Compound; Symmetry; Theory; Electric field gradient Vzz at Ag [×10²¹ V/m²]; Ag-site field-gradient asymmetry parameter; Electric field gradient Vzz at Sb [×10²¹ V/m²]; Sb-site field-gradient asymmetry parameter; Magnitude of e²qQ/h at the Sb site [MHz]; Sb NQR frequency ν_NQR (highest line) [MHz]
orthorhombic AgSbSBr2; Cmcm; r2SCAN+rVV10; -9.87; 0.37; 14.6; 0.99; 192; 51.0